Computed values

With SevenNet-0 (machine-learned potential), we obtain for Co2 Cu4 Pt1 Ru1 in P4mm, tetragonal a unit-cell volume of 99.14 Å³ and a number of atoms in the cell of 8.